* Mg<sub>3</sub>HfCu<sub>8</sub> (space group P3m1): r²SCAN imaginary part of the interband dielectric function at 0.5 eV 154, imaginary part of the interband dielectric function at 0.75 eV 83, imaginary part of the interband dielectric function at 1 eV 60, imaginary part of the interband dielectric function at 1.25 eV 37, imaginary part of the interband dielectric function at 1.5 eV 21, imaginary part of the interband dielectric function at 2 eV 17